Simulation summary

magnesium aluminum oxide (MgAl10O16) [Cm, monoclinic], temperature: 300 | r2SCAN | lattice contribution to the c-axis thermal conductivity at 300 K from Boltzmann transport theory at the r2SCAN level: 21.96 W/mK
cooperite (platinum monosulfide), temperature: 300 | r2SCAN | lattice contribution to the c-axis thermal conductivity at 300 K from Boltzmann transport theory at the r2SCAN level: 73.67 W/mK